Calculated properties

Q: What does r2SCAN+rVV10 give for BaSiO2Cl2 (space group No. 194)?
A: The unit cell volume is 1179 Å³, the number of formula units Z is 8 and the volume per atom is 24.56 Å³.

Task: estimate the r2SCAN result for IrPt3Sn8 (space group No. 221).
Answer: unit-cell volume (12 atoms) 267.1 Å³

Task: estimate the LDA result for SnAs2Se2Te2 (space group No. 160).
Answer: unit cell volume (hexagonal axes, 21 atoms) 528.7 Å³ and volume per atom 25.18 Å³

Task: estimate the r2SCAN+rVV10 result for CaHg3As6O18Br2 (space group No. 2).
Answer: volume of the unit cell 778.8 Å³ and number of formula units Z 2

Task: estimate the r2SCAN+rVV10 result for HgBe3F6 (space group No. 8).
Answer: cell volume (80 atoms) 1198 Å³

Q: What does r2SCAN give for SrS3 (space group No. 113)?
A: The volume of the unit cell is 180.6 Å³ and the number of atoms in the cell is 8.

Q: What does PET-OMat-S (machine-learned potential) give for cubic perovskite PbZrO3?
A: The conventional cell volume is 73.39 Å³ and the number of atoms in the cell is 5.

Task: estimate the r2SCAN+rVV10 result for Ag2GeTeS2 (space group No. 44).
Answer: unit cell volume (12 atoms) 297.8 Å³ and volume per atom 24.82 Å³

Task: estimate the r2SCAN+rVV10 result for NaSnCl3 (space group No. 161).
Answer: unit cell volume (hexagonal axes) 849.3 Å³, number of formula units Z 6 and volume per atom 28.31 Å³

Q: What does r2SCAN give for V3W6Cr2 (space group No. 12)?
A: The unit cell volume (Z = 2) is 317.2 Å³.

Q: What does PBE give for ordered InSe0.25S0.75 (space group No. 6) (remark: doubtful: it relaxed to a cell whose proportions differ from the given one's by over 8%)?
A: The unit cell volume (8 atoms) is 214.0 Å³.

Task: estimate the SevenNet-0 (machine-learned potential) result for Pb2ZrSnO6 (space group No. 160).
Answer: unit cell volume (hexagonal axes, 30 atoms) 441.6 Å³